According to r²SCAN, EuBi$_{2}$O$_{4}$Br (No. 123) has a ∂E$_{g}$/∂p of 12.7 meV/GPa, a calculated band-gap deformation potential dE_g/d ln V of -0.81 eV, a calculated volume deformation potential of the minimum direct band gap of -0.83 eV, a d ln M/d ln V of 0.05 and an incompressibility K of 64.0 GPa. At the r²SCAN level, Ag3Sc(AsO4)2 (C2/m) shows a ∂E$_{g}$/∂p of -7.3 meV/GPa, a calculated band-gap deformation potential dE_g/d ln V of 0.71 eV, a calculated volume deformation potential of the minimum direct band gap of 0.12 eV and an incompressibility K of 98.2 GPa. According to r2SCAN+rVV10, Er₆I₁₀Ir (P1̄) (remark: 4f levels left out; 4f moments left out) has a ∂E$_{g}$/∂p of -28.7 meV/GPa, a calculated band-gap deformation potential dE_g/d ln V of 0.64 eV, a calculated volume deformation potential of the minimum direct band gap of 0.67 eV, a d ln M/d ln V of 0.25 and an incompressibility K of 22.3 GPa. According to r²SCAN, orthorhombic Ca2Si (Pnma) has a ∂E$_{g}$/∂p of -59.3 meV/GPa, a calculated band-gap deformation potential dE_g/d ln V of 2.26 eV, a calculated volume deformation potential of the minimum direct band gap of 2.26 eV and an incompressibility K of 38.2 GPa.